Simulation summary

With r2SCAN, we obtain for an ordered NaBr₀.₂I₀.₈(100) slab in I4/mmm (t_film = 9.0 Å) a calculated energy gap of 3.89 eV.